Calculated properties

Holes in NaYTiO4 (space group Pbcm) was studied in r2SCAN with spin–orbit coupling, where its S at carrier concentration 1e+18 cm⁻³ and T = 600 K equals 741 μV K⁻¹, its S at carrier concentration 1e+19 cm⁻³ and T = 600 K equals 543 μV K⁻¹, its S at carrier concentration 1e+20 cm⁻³ and T = 600 K equals 351 μV K⁻¹ and its S at carrier concentration 1e+21 cm⁻³ and T = 600 K equals 200 μV K⁻¹.
Within r²SCAN, SrAu2S4O16 (space group C2/c) is found to have a ⟨q_Bader⟩(Sr) of 1.78 e, a ⟨q_Bader⟩(Au) of 1.32 e, a ⟨q_Bader⟩(S) of 4.05 e and a ⟨q_Bader⟩(O) of -1.29 e.
Within r²SCAN, BaAg2TiO4 (space group I222) is found to have a highest phonon frequency ω_max of 723 1/cm, a highest long-wavelength LO phonon frequency ωLO of 723 1/cm, a phonon band center of 259 1/cm, a θD (from mean phonon frequency) of 498 K, a largest phonon band gap of 157 1/cm and a vibrational zero-point energy of 48.2 meV atom⁻¹.
PbSrF6 (space group Fm-3m) was studied in r²SCAN, where its ΔE(VB1–VB2) equals 0.00 eV.